Simulation summary

compound & symmetry & case & theory & result \\
\hline
intermetallic Ta$_2$W$_5$Ru & Fmmm, #69 & wavelength: 633, thickness: 10 & PBE & ⟨σ$_{abs}$⟩/V over the 700–1350 nm band for a small sphere in H₂O 3.2 μm² per μm³; average interband ε$_2$ from 800 to 2500 nm 60.6 \\
silver aluminum germanide AgAlGe & Ama2, #40 & - & r2SCAN & ⟨σ$_{abs}$⟩/V over the 700–1350 nm band for a small sphere in H₂O 1.7 μm² per μm³; ⟨σ$_{abs}$⟩/V over the 400–700 nm band for a small sphere in H₂O 5.9 μm² per μm³ \\